Crystal & Symmetry & System & Functional & Remark & net spin moment [μ_B/atom] \\
\hline
CsLiCeCl$_5$ & C2/c & - & r2SCAN+U & - & 0.00 \\
K$_3$Sc$_2$Se$_6$U & C2/m, no. 12 & - & r2SCAN+rVV10 & - & 0.00 \\
Ti$_3$Mo$_{18}$Re$_6$Se$_{32}$ & R3 & - & DFT (PBEsol) & - & 0.03 \\
SrSc$_2$F$_8$ & C2/m & - & r2SCAN meta-GGA & - & 0.00 \\
Ca$_2$GaSnN$_3$ & P2$_1$/m & - & r2SCAN meta-GGA & - & 0.00 \\
Cs$_8$Zn$_3$BeTi$_4$O$_{16}$ & I$\bar{4}$ & - & r2SCAN meta-GGA & - & 0.00 \\
Y$_3$MoO$_7$ & C222$_1$ & - & r2SCAN+U & the magnetic order is undecided & 0.09 \\
VS2 & R3m & -3.6% uniaxial strain along [1-100] & PBEsol+SOC & - & 0.22 \\
Ru$_3$Pt & P$\bar{6}$m2 & - & r2SCAN meta-GGA & - & 0.00 \\
Ti$_2$FeSb & P2$_1$/m & - & r2SCAN meta-GGA & - & 0.00 \\
Rb2Ni2TeO6 & C2/m & - & r2SCAN+U & - & 0.00 \\
Sc$_4$Co$_4$Ge$_7$ & I4/mmm & - & r2SCAN meta-GGA & - & 0.00 \\
Lu$_4$Hf$_3$O$_{12}$ & P$\bar{1}$ & - & r2SCAN meta-GGA & - & 0.00 \\
FeIr & P$\bar{6}$m2 & - & r2SCAN meta-GGA & - & 0.00 \\
PdUCl$_6$ & C2/m & - & r2SCAN+rVV10 & - & 0.00 \\
Ge$_2$SeS & P$\bar{1}$ & - & r2SCAN+rVV10 & - & 0.00 \\
rock-salt TiN & - & - & vdW-DF-cx & - & 0.00 \\
KNa$_2$BaFeTi$_3$Si$_4$O$_{18}$ & P1 & - & r2SCAN+U & - & 0.00 \\
Fe(TeO$_3$)F & P2$_1$/c & - & r2SCAN+U & - & 0.00 \\
K2Cu2TeO6 & C2/m & - & r2SCAN+U & - & 0.00 \\
Na$_4$HgPu$_3$S$_8$ & R$\bar{3}$m & - & r2SCAN meta-GGA & - & 0.88 \\
Gd2AuAs3 & Pnma & - & PBE+U & - & 0.00 \\
Gd5Si3 & P63/mcm & - & r2SCAN+rVV10 & - & 4.75 \\
Ca$_2$MnNb$_2$O$_8$ & C2/c & - & r2SCAN+U & - & 0.00 \\
CaNiC & P4$_2$/mmc & in the CaNiN lattice & WC & - & 0.00 \\
MnPdPtAl & F-43m & - & r2SCAN meta-GGA & - & 0.00 \\
GaCrF$_6$ & R$\bar{3}$ & - & r2SCAN+U & - & 0.38 \\
V2Bi & I4/mmm & - & r2SCAN meta-GGA & - & 0.00 \\
Co$_4$Pd$_3$Ni$_3$ & P3m1 & - & HISS & - & 1.06 \\
Co$_3$Te$_4$ & C2/m & - & r2SCAN meta-GGA & - & 0.00 \\
Cu3SnBr2F6 & C2/m & - & r2SCAN meta-GGA & - & 0.08 \\
NaC$_3$ & P$\bar{3}$m1 & - & r2SCAN+rVV10 & - & 0.00 \\